Crystal & Space group & Theory & Remark & Total spin moment [μB/formula unit] \\
\hline
Sc$_6$CuP$_2$ & No. 189 & r2SCAN & - & 5.48 \\
LaAl$_3$C$_3$ & No. 223 & r2SCAN & - & 0.00 \\
HfZr4C5 & R-3m & r2SCAN & - & 0.00 \\
Cs$_2$Hf(BO$_3$)$_2$ & No. 166 & r²SCAN+rVV10 & - & 0.00 \\
NiAs-type platinum monobismuthide & - & r²SCAN+rVV10 & - & 0.00 \\
Co$_2$Te$_3$ & No. 163 & r²SCAN+rVV10 & - & 0.00 \\
Fe5Co4Pd & P4/m & HSE06 & another spin order may be lower & 24.48 \\
BaYAuTeSe$_2$ & No. 12 & r²SCAN+rVV10 & - & 0.00 \\
La$_3$IrSb$_5$ & No. 193 & r²SCAN+rVV10 & the magnetic order is undecided & 0.46 \\
SnO2 & Fd-3m & r2SCAN & - & 0.00 \\
La2CuRhO6 & P21/m & r²SCAN+U & - & 1.0 \\
KCuS & No. 62 & r²SCANh & - & 0.00 \\
gittinsite (CaZrSi$_2$O$_7$) & - & HSEsol & - & 0.00 \\
HgZnBr$_4$ & No. 166 & r²SCAN+rVV10 & - & 0.00 \\
TiB$_2$ (titanium diboride) & No. 65 & r2SCAN & - & 0.00 \\
w-BN & P63mc & HSE06 & - & 0.00 \\